First-principles data

Compound & Space group & Method & Volume of the conventional unit cell (hexagonal axes) [Å³] & Number of formula units Z \\
\hline
LaBiAl2O6 & R32 & DFT (r2SCAN) & 325.2 & 3 \\